Simulation summary

CuAu-type In0.5Ga0.5As
functional: a fit to the RPA's screening (on r2SCAN's bands)
inverse range of the screening: 1.19 Å⁻¹

monoclinic Ga2O3
functional: a fit to the RPA's screening (on r2SCAN's bands)
inverse range of the screening: 1.46 Å⁻¹